Simulation summary

At the r2SCAN+rVV10 level, NiMnFeTe3 (P2_1/m, no. 11) shows a net spin moment of 0.00 Bohr magnetons per atom.